compound  space group  functional  result
hexagonal LaAgO2  P6_3/mmc, no. 194  r²SCAN  unit cell volume (Z = 2) 155.5 Å³
tetragonal KLiMgSe2  I-4m2, no. 119  TM  unit cell volume (Z = 2) 241.7 Å³
tetragonal PbSb  P4/mmm, no. 123  optB88-vdW  cell volume 66.84 Å³; number of formula units Z 1
tetragonal SZO  P4/mbm, no. 127  GGA-PBEsol  cell volume (Z = 2) 137.4 Å³